Computed values

formula; space group; method; result
tetragonal Mg2Ru2O7; I4122; r²SCAN; unit-cell volume (44 atoms) 488.4 Å³
tetragonal rhodium vanadate; I41md; r²SCAN; "unit-cell volume 242.9 Å³; number of formula units Z 4"
tetragonal Nb2Mo3; I4/mmm; GGA-PBEsol; unit-cell volume (10 atoms) 161.0 Å³
beta-quartz germanium dioxide; P6222; GGA-PBE; "unit-cell volume 151.7 Å³; number of atoms in the cell 9"